r2SCAN+rVV10 gives Cu₂MgSSiTe₃ (space group Cm) a Pugh's ratio B/G of 2.48, a longitudinal wave speed c_L of 4.32 km/s, a transverse speed of sound of 2.21 km/s, a mean sound speed of 2.48 km/s, a Θ_D of 253 K and a minimum lattice thermal conductivity of 0.57 W/(m·K).